Computed values

Electron transport in CdAuSb in #216 was studied in HSE06+SOC, where its Seebeck coefficient at 300 K (doping 1e+18 per cm³) equals 4 μV/K, its Seebeck coefficient at 300 K (doping 1e+19 per cm³) equals 4 μV/K, its Seebeck coefficient at 300 K (doping 1e+20 per cm³) equals 4 μV/K and its Seebeck coefficient at 300 K (doping 1e+21 per cm³) equals 2 μV/K. ZrCe2Ca3P6 in #12 was studied in DFT (r2SCAN), where its mean electron mass equals 1.40 electron masses. Within DFT (r2SCAN), Pd9Ca2As3 in #15 is found to have a field gradient Vzz (Ca) of 1.26 ×10²¹ V/m², a field gradient's asymmetry (Ca) of 0.66, a quadrupole coupling size (Ca) of 1.24 MHz and a highest NQR line (Ca) of 0.253 MHz. MnCeRbS3 in #63 was studied in r2SCAN+rVV10 shifted to the HSE06 gap, where its onset of direct absorption at 1 per μm equals 3.12 eV, its computed onset above band gap equals 0.04 eV, its onset of direct absorption at 10 per μm equals 5.04 eV, its direct absorption at 589 nm equals 0.00 per μm and its efficiency of an ideal solar cell 0.5 μm thick by direct absorption equals 2.8 %. Within r2SCAN+U, Tl2Cu(SeO4)2·6H2O in P21/c is found to have a field gradient Vzz (Tl) of -2.24 ×10²¹ V/m², a field gradient's asymmetry (Tl) of 0.96, a field gradient Vzz (Cu) of -22.0 ×10²¹ V/m², a field gradient's asymmetry (Cu) of 0.43, a quadrupole coupling size (Cu) of 117 MHz and a highest NQR line (Cu) of 60.1 MHz. RhTa4 in #87 was studied in PET-OMat-S (machine-learned potential), where its energy of formation equals -0.22 eV per atom. Within DFT (r2SCAN), the (001) surface of Mg2Ag2In in C2/c (ending in Ag over Mg) is found to have an outer atoms move out from slab middle (Ag) of -0.36 Å. Within r2SCAN+U, Mn2VSbO6 in P21/c is found to have a distance to the next valence band of its spin of 0.00 eV. PdRuNb in #12 was studied in DFT (r2SCAN), where its mean interband ε2 from 800 to 2500 nm equals 46. InPO4 in F-43m was studied in MS-PBEl, where its computed smallest direct gap equals 3.543 eV. Within DFT (r2SCAN), Mg on AlGaAs2(110) is found to have an interface energy of -0.15 J/m². BaSrMgZn in F-43m was studied in DFT (r2SCAN), where its states at the Fermi level equals 0.80 per eV per atom. Within r2SCAN+U, MoV2CrO6 in #146 is found to have a nearest neighbours (V–O) of 1.97 Å, a nearest neighbours (Cr–O) of 1.98 Å and a nearest neighbours (Mo–O) of 2.09 Å. Within r2SCAN+rVV10, NaTl3Th2Te6 in C2/m is found to have an energy of formation of -1.03 eV per atom. Within r2SCAN+SOC, holes in HfAuIn in F-43m (remark: The undoped crystal's own electrons and holes change the coefficient by 10 μV/K or more up to 10¹⁹ per cm³ at 600 K and up to 10²⁰ at 900 K, and the second set's often at heavier doping and lower temperature too. Those values, of which some even have their sign reversed, hang on the gap, and on giving electrons and holes the same relaxation time. HSE06 gives these bands a gap of 0.51 eV) is found to have a highest power factor over relaxation time (300 K) of 9.3 ×10¹⁰ W/(m K² s), a highest power factor over relaxation time (600 K) of 24 ×10¹⁰ W/(m K² s) and a highest power factor over relaxation time (900 K) of 41 ×10¹⁰ W/(m K² s). Ni2P5O15 in #13 was studied in r2SCAN+U, where its mean phonon frequency (Ni) equals 208 cm-1, its mean phonon frequency (P) equals 602 cm-1 and its mean phonon frequency (O) equals 520 cm-1. Within r2SCAN+rVV10 shifted to the HSE06 gap, C12H13CuN3O6 in #2 is found to have a refractive index at long wavelengths of 1.92, an electronic permittivity of 3.67, a refractive index at 589 nm of 2.14, a birefringence at long wavelengths of 0.684, a birefringence at 589 nm of 1.097 and an onset of direct absorption at 1 per μm of 2.55 eV. IrSr2CdO5 in #71 was studied in DFT (r2SCAN), where its density equals 7.103 g/cm³, its mean distance to the nearest neighbour equals 2.174 Å, its lattice constant a equals 3.758 Å, its lattice constant b equals 6.011 Å, its lattice constant c equals 11.59 Å and its mean distance from the Ir site to its 6 nearest neighbours equals 1.988 Å. Ga2LaAg3O6 in #12 (uniaxial [100] strain of +1%) was studied in DFT (r2SCAN), where its volume equals 14.0 Å³ per atom. Within DFT (r2SCAN), Ga2Ag4Ba in #65 is found to have an elastic constant (C44) of 32.5 GPa, an elastic constant (C55) of 10.6 GPa and an elastic constant (C66) of 40.7 GPa. In the lab, unstrained BeO (hexagonal, P63mc) shows a refractive index of 1.72 (at 589 nm). In the lab, unstrained BeO (wurtzite, P63mc) shows an electronic permittivity of 2.95. Within PBEsol+D3(BJ), wurtzite BeO in #186 (strained +2.25% in shear between [1-100] and [11-20]) is found to have a lowest optical phonon at the zone centre (negative if imaginary) of 321.2 cm⁻¹, a mean electronic relative permittivity of 3.126 and a long-wavelength refractive index (mean over directions) of 1.768. α-alane (AlH3) was studied in DFT (r2SCAN), where its mean electron mass equals 0.33 electron masses. Within r2SCAN+U, RbFeSe2O7 in #166 is found to have a field gradient Vzz (Fe) of 3.66 ×10²¹ V/m² and a field gradient's asymmetry (Fe) of 0.01. Pt(111) on ReB2(10−10) (rhenium diboride structure) was studied in r2SCAN+rVV10, where its work of separation equals 4.65 J/m², its contact angle equals 0 degrees and its spacing equals 2.05 Å. Within r2SCAN+rVV10, C24H38Si2 in #2 is found to have a mean Bader basin volume (Si) of 4.7 Å³, a mean Bader basin volume (C) of 10.9 Å³ and a mean Bader basin volume (H) of 6.8 Å³. Cu13Ge3WS16 in P-43n was studied in DFT (r2SCAN) (remark: metallic, and in good metals electrons carry most of the heat), where its bulk over shear modulus equals 2.26, its longitudinal sound speed equals 5.08 km/s, its transverse sound speed equals 2.68 km/s, its mean sound speed equals 2.99 km/s, its Debye temperature equals 341 K and its minimum lattice thermal conductivity equals 0.85 W/(m K). Within r2SCAN+U, BaSr2Fe2O6 in I4/mmm is found to have an electron mass (in the ab plane) of 0.97 m_e and an electron mass (along c) of 1.5 m_e. HfPtCo2Ni2 in P-4m2 (2 + 2 superlattice) was studied in SevenNet-0 (machine-learned potential), where its bulk modulus equals 190 GPa. Mg2GeO4 in Imma was studied in DFT (r2SCAN), where its electronic permittivity by r2SCAN equals 3.17. IrGe4 in #152 was studied in DFT (r2SCAN), where its states at Fermi level with spin-orbit coupling equals 0.22 per eV per atom. orthorhombic LaLuO3 (100)/cubic Fe (110) was studied in r2SCAN+rVV10 (remark: this method missed its lab check), where its static permittivity of the film's bulk crystal along the normal equals 25.0 and its electronic permittivity of the film's bulk crystal along the normal equals 4.44. Within DFT (r2SCAN), FrSmSe2O8 in #147 (remark: 4f levels left out) is found to have an energy above hull of 0.0 meV/atom, a density of 4.47 g/cm³ and a formation energy with spin-orbit coupling of -1.665 eV/atom.